First-principles data

Compound & Method & Unit cell volume (hexagonal axes) [Å³] & Number of formula units Z & Volume per atom [Å³] \\
\hline
rhombohedral CaUO$_4$ & HSE06 & 226.4 & 3 & 12.58 \\